Simulation summary

RbIF4 [C2/c] by r2SCAN shifted to the HSE06 gap -> index of refraction for b-polarized light (589 nm) 1.59, refractive index at 589 nm at 13° to the c axis 1.60, principal refractive index at 589 nm (20° from a) 1.72
BaFeAl3 [Pm-3m] by r2SCAN -> total magnetic moment per atom 0.00 μ_B/atom
TiCoZn [P4mm] by r2SCAN -> C11 207 GPa, C12 94.1 GPa, C13 98.0 GPa, C33 197 GPa, C44 85.4 GPa, C66 97.5 GPa
Ca2IrInO6 [C2/m] by PBEsol -> N(E) within ~0.2 eV of E_F 0.492 states/eV per atom, maximum site-projected spin moment 1.049 Bohr magnetons
Th2BeSiC [P2_1/m] by r2SCAN -> bulk resistivity times mean free path along the axis where the product is largest 35.3 ×10⁻¹⁶ Ω m²
La2CuZn3 [Fmmm] by r2SCAN -> average La Bader charge 1.34 e, average Cu Bader charge -0.77 e, average Zn Bader charge -0.64 e
Mg4In2O7 [P-1] by r2SCAN -> volume 10.8 Å^3/atom
La3Ag4Si4 [Immm] by r2SCAN -> σ_abs/V for a small spherical nanoparticle in water at λ = 400–700 nm 16 μm²/μm³, σ_abs/V for a small spherical nanoparticle in water at λ = 700–1350 nm 7.2 μm²/μm³
Zr5In [P-62m] by r2SCAN -> n(Zr 4d) per atom summed over filled states 3.1, E_F-referenced center of mass of the occupied Zr 4d partial DOS -1.42 eV, n(In 5s) per atom summed over filled states 1.1, E_F-referenced center of mass of the occupied In 5s partial DOS -6.20 eV, n(In 5p) per atom summed over filled states 2.4, E_F-referenced center of mass of the occupied In 5p partial DOS -2.39 eV
hexagonal BeO (10-10) on paraelectric BaAl2O4 (10-10), lattice match 2 by r2SCAN+rVV10 -> work of separation 1.77 J/m², shortest interatomic distance across the interface 1.62 angstrom, interface dipole potential step ΔV 2.33 eV
BaMnF4 [Cmc2_1] by r2SCAN+U -> computed lowest direct bandgap 4.18 eV
Zn3GaAlSe6 [R3], (11-20)-oriented surface, GaAlSe3-terminated, with Zn2Se3 beneath, from the bulk band edges by r2SCAN -> surface electron affinity 4.31 eV
Sr3BN3 [P4/mmm], conduction-band electrons by HSE06 + SOC -> peak relaxation-time-normalized power factor at room temperature 2.5 ×10¹⁰ W/(m K² s), peak relaxation-time-normalized power factor at 600 K 6.9 ×10¹⁰ W/(m K² s), peak relaxation-time-normalized power factor at 900 K 13 ×10¹⁰ W/(m K² s)
CaPbIn2O6 [R3] by r2SCAN shifted to the HSE06 gap -> refractive index in the long-wavelength limit 2.08, optical dielectric constant 4.32, RI at 589 nm 2.18, zero-frequency electronic birefringence Δn(0) 0.059, birefringence at 589 nm 0.064, direct optical absorption onset E_onset at 1 μm⁻¹ 2.81 eV
BaAl4Sb2O12 [I4/m] by r2SCAN -> shear modulus G 69.0 GPa, tensile modulus 182 GPa, Poisson's ratio 0.32, crystal density 5.27 g/cc, bulk modulus −V(∂P/∂V) 162 GPa, universal anisotropy index A^U 4.1
BaZnP14 [Pnma] by r2SCAN -> distance to the convex hull 0.0 meV atom⁻¹, cohesion energy 3.48 eV/atom, crystal density 3.06 g/cc
K2Mg2SbBi [I-4m2] by r2SCAN -> volume 32.7 Å^3/atom
BaNi9As5 [P6_3/mmc] by r2SCAN -> absorptive part of the interband relative permittivity at 0.5 eV 46, absorptive part of the interband relative permittivity at 0.75 eV 32, absorptive part of the interband relative permittivity at 1 eV 23, absorptive part of the interband relative permittivity at 1.25 eV 24, absorptive part of the interband relative permittivity at 1.5 eV 24, absorptive part of the interband relative permittivity at 2 eV 17
ScZrCoRu [P4mm] by r2SCAN -> ΔE_f -0.52 eV/atom
SrPS4 [P-1] by r2SCAN and r2SCAN+rVV10 -> optical dielectric constant 4.56, lattice contribution to the permittivity ε_latt 3.48, index of refraction (n) 2.13, Δn 0.191, reflectivity below the band gap 0.131, high-frequency polarizability α_∞ 19.3 Å³ per formula unit
KSm(SO4)2·H2O [P2_1/c] by r2SCAN -> electron effective mass 0.63 m₀
Re4Xe3O10F14 [P-1] by r2SCAN+rVV10 -> electron effective mass 12.00 m₀
Hf2N [Pnnm], no spin by r2SCAN -> volume 15.3 Å^3/atom
RbCrCl3 [P-1] by r2SCAN+U+rVV10 and HSE06 -> static k value 6.8
BaMnFeAs2 [I-4m2], (100) surface, 7.9 Å film by HSE03 (remark: doubtful) -> spin polarisation in the vicinity of the Fermi level -5.05 %
cubic InSb (110) on tetragonal InGaP2 (112) [zincblende (110)] by r2SCAN+rVV10 -> work of separation 0.702 J/m², shortest interatomic distance across the interface 2.56 angstrom, interface dipole potential step ΔV -0.286 eV
sarabauite CaSb10O10S6, point defect Eu_Ca, in the growth that favours it most by r2SCAN with HSE06 band edges (remark: The perfect crystal gains by a distortion that a defect or a carrier set off in another calculation, so it is probably unstable at 0 K, and these numbers are for the undistorted form) -> formation energy E_f of the defect with charge +1 for a Fermi level at the top of the valence band -1.29 eV, formation energy E_f of the defect with charge 0 for a Fermi level at the top of the valence band -0.02 eV, formation energy E_f of the defect with charge -1 for a Fermi level at the top of the valence band 2.11 eV
Cs3PaF8 [I4/mmm] by r2SCAN shifted to the HSE06 gap -> direct optical absorption onset E_onset at 1 μm⁻¹ 6.79 eV, computed onset energy in excess of the band gap E_g 0.03 eV, direct optical absorption onset E_onset at 10 μm⁻¹ 6.97 eV, direct absorption coefficient at 589 nm 0.00 per μm, photovoltaic efficiency limit of a 0.5 μm film from direct optical transitions 0.0 %
Ca2Pd4Sn3Sb [P-4m2] by r2SCAN -> computed band-gap energy (incl. SOC) 0.00 eV
Li12UN6 [R-3] by r2SCAN shifted to the HSE06 gap -> direct optical absorption onset E_onset at 1 μm⁻¹ 2.90 eV, computed onset energy in excess of the band gap E_g 0.29 eV, direct optical absorption onset E_onset at 10 μm⁻¹ 3.22 eV, direct absorption coefficient at 589 nm 0.00 per μm, photovoltaic efficiency limit of a 0.5 μm film from direct optical transitions 5.1 %
Ni2PdZn4 [I4/mmm] by r2SCAN -> volume 13.8 Å^3/atom
monoclinic MgV2O6 (001) on cubic Si (111), lattice match 3 by r2SCAN+rVV10 -> shortest interatomic distance across the interface 1.72 angstrom